Calculated properties

compound, space group, case, functional, remark, result
InYCa, P6₃/mmc, -, r²SCAN, -, reflection dip wavelength λ_dip 700 nm; reflectivity at the dip 58 %
WCuAgTe₄, I222, -, HSE, -, theoretical band-gap energy 1.08 eV
K₃Po₂S, P6̄2m, -, r²SCAN+rVV10, -, interband ε2 at 3 eV 0.21; interband ε2 at 5 eV 3.9
YRu2GeSi, I4mm, +1% biaxial strain in the (001) plane, HSE, "doubtful: the average over energy may be far from the value at the Fermi level itself, and can even change the other way", density of states within about 0.2 eV of the Fermi energy 0.353 states/eV per atom